crystal  space group  method  computed band gap [eV]
ClHK2O  P21/m  DFT (PBEsol)  3.84